DFT results

Crystal; Space group; Method; Modulus of rigidity [GPa]; Elastic modulus [GPa]; Poisson's ratio (μ); Mass density [g/cm³]; Bulk modulus [GPa]; Universal anisotropy index A^U
V2Se; P4/nmm; r2SCAN+rVV10; 46.7; 116; 0.24; 6.30; 60.7; 5.3